Computed values

NbSi₇N₈O₄ [P1, #1] (middle pair) was studied in MACE-MPA-0 (machine-learned potential), where its interaction energy of the pair (negative for attraction) equals -0.272 eV.